{"compound": "SrInAsO", "space_group": "P63mc", "method": "r2SCAN", "elastic constant (C11) [GPa]": 114, "elastic constant (C12) [GPa]": 44.7, "elastic constant (C13) [GPa]": 33.7, "elastic constant (C33) [GPa]": 77.3, "elastic constant (C44) [GPa]": 28.9}
{"compound": "Ti2N2F", "space_group": "I4/mmm", "method": "r2SCAN", "elastic constant (C11) [GPa]": 487, "elastic constant (C12) [GPa]": 123, "elastic constant (C13) [GPa]": 76.8, "elastic constant (C33) [GPa]": 481, "elastic constant (C44) [GPa]": 61.1, "elastic constant (C66) [GPa]": 187}
{"compound": "Ca9O2F14", "space_group": "P-3", "method": "r2SCAN", "elastic constant (C15) [GPa]": -4.1}
{"compound": "orthorhombic Cs2ZnH4 (cesium zinc hydride)", "space_group": "Pnma, orthorhombic", "method": "r2SCAN", "elastic constant (C11) [GPa]": 21.6, "elastic constant (C12) [GPa]": 8.8, "elastic constant (C13) [GPa]": 9.9, "elastic constant (C22) [GPa]": 29.7, "elastic constant (C23) [GPa]": 9.1, "elastic constant (C33) [GPa]": 26.7}
{"compound": "tetragonal Hf4CuGe (hafnium copper germanide)", "space_group": "I422, tetragonal", "method": "r2SCAN", "elastic constant (C11) [GPa]": 181, "elastic constant (C12) [GPa]": 118, "elastic constant (C13) [GPa]": 108, "elastic constant (C33) [GPa]": 167, "elastic constant (C44) [GPa]": 71.4, "elastic constant (C66) [GPa]": 41.6}
{"compound": "orthorhombic KFeCl3 (potassium iron chloride)", "space_group": "Pnma, orthorhombic", "method": "r2SCAN+U", "elastic constant (C11) [GPa]": 32.8, "elastic constant (C12) [GPa]": 17.3, "elastic constant (C13) [GPa]": 19.7, "elastic constant (C22) [GPa]": 52.8, "elastic constant (C23) [GPa]": 15.6, "elastic constant (C33) [GPa]": 42.3}
{"compound": "orthorhombic intermetallic LaMgIr", "space_group": "Pnma, orthorhombic", "method": "r2SCAN", "elastic constant (C11) [GPa]": 134, "elastic constant (C12) [GPa]": 68.0, "elastic constant (C13) [GPa]": 49.3, "elastic constant (C22) [GPa]": 119, "elastic constant (C23) [GPa]": 74.8, "elastic constant (C33) [GPa]": 114}
{"compound": "orthorhombic Y4Bi3Se (yttrium bismuth selenide)", "space_group": "Cmmm, orthorhombic", "method": "r2SCAN+rVV10", "elastic constant (C44) [GPa]": 28.1, "elastic constant (C55) [GPa]": 68.6, "elastic constant (C66) [GPa]": 27.3}
{"compound": "rhombohedral HgCdTeS", "space_group": "R3m, rhombohedral", "method": "r2SCAN+rVV10", "elastic constant (C11) [GPa]": 74.0, "elastic constant (C12) [GPa]": 40.1, "elastic constant (C13) [GPa]": 36.1, "elastic constant (C33) [GPa]": 77.7, "elastic constant (C44) [GPa]": 10.8, "elastic constant (C14) [GPa]": -6.5}
{"compound": "AgTaO(SeO3)2", "space_group": "Cmcm", "method": "r2SCAN+rVV10", "elastic constant (C44) [GPa]": 59.8, "elastic constant (C55) [GPa]": 46.0, "elastic constant (C66) [GPa]": 36.0}
{"compound": "monoclinic Zn3Al4Cr2O12 (zinc aluminum chromium oxide)", "space_group": "C2/m, monoclinic", "method": "r2SCAN+U", "elastic constant (C44) [GPa]": 122, "elastic constant (C55) [GPa]": 102, "elastic constant (C66) [GPa]": 80.4, "elastic constant (C15) [GPa]": -11.8, "elastic constant (C25) [GPa]": -19.1, "elastic constant (C35) [GPa]": 37.7}
{"compound": "triclinic MgMo2O2(PO4)2", "space_group": "P-1, triclinic", "method": "r2SCAN+U", "elastic constant (C45) [GPa]": -14.7, "elastic constant (C46) [GPa]": 12.4, "elastic constant (C56) [GPa]": 5.4}